{"formula": "zabuyelite (Li2CO3)", "sg": "C2/c", "case": "+0.8% biaxial strain in the (001) plane", "xc": "PBEsol", "low-frequency dielectric constant": 5.6, "observed": "unstrained Li2CO3 (C2/c): static permittivity = 4.9 (291 K, at 200 kHz)"}
{"formula": "monoclinic ScYK₂O₄", "sg": "C2/m", "xc": "r²SCAN", "low-frequency dielectric constant": 17.0}
{"formula": "hexagonal ordered Ge₀.₅Si₀.₅C", "sg": "P6̄m2", "xc": "PBE+D3(BJ)", "low-frequency dielectric constant": 16.0}
{"formula": "PbCl2-type barium dibromide", "xc": "PBEsol", "low-frequency dielectric constant": 10.9}
{"formula": "hexagonal cadmium(II) sulfide", "xc": "PBE", "remark": "doubtful", "low-frequency dielectric constant": 10.1, "observed": "static permittivity = 9.1"}
{"formula": "K2CuAs", "sg": "Cmcm", "xc": "r²SCAN", "low-frequency dielectric constant": 10.5}
{"formula": "trigonal Cd₂SrSb₂", "sg": "P3̄m1", "xc": "r2SCAN+rVV10", "low-frequency dielectric constant": 20.3}
{"formula": "monoclinic Nb₂BiTbO₈", "sg": "P2", "xc": "r²SCAN", "low-frequency dielectric constant": 31.8}
{"formula": "rhombohedral ordered Mg₀.₅Zn₀.₅O", "sg": "R3̄m", "case": "(0001) biaxial strain, ε = +1.2%", "xc": "PBEsol", "low-frequency dielectric constant": 17.5}
{"formula": "trigonal ordered Sn₀.₂₅Si₀.₇₅C", "sg": "P3m1", "case": "(0001) biaxial strain, ε = +1.5%", "xc": "PBE", "low-frequency dielectric constant": 11.6}
{"formula": "cubic TiNaTlF₆", "sg": "F4̄3m", "case": "in the unit cell of KNaTiF₆", "xc": "PBE", "low-frequency dielectric constant": 8.7}
{"formula": "rhombohedral cesium lanthanum double tungstate", "sg": "R3̄", "xc": "r²SCAN", "low-frequency dielectric constant": 7.9}
{"formula": "MgGa2GeN4", "sg": "I-4", "case": "+1.5% biaxial strain in the (110) plane", "xc": "PBEsol", "low-frequency dielectric constant": 10.3}
{"formula": "LaInTe2", "sg": "R-3m", "xc": "r2SCAN+rVV10", "low-frequency dielectric constant": 23.2}
{"formula": "tetragonal HgK₂O₂", "sg": "I4/mmm", "case": "uniaxial strain ε = -0.5% along [110]", "xc": "PBEsol", "low-frequency dielectric constant": 6.5}
{"formula": "tetragonal SnHg₂Se₄", "sg": "I4̄2m", "xc": "r²SCAN", "low-frequency dielectric constant": 16.6}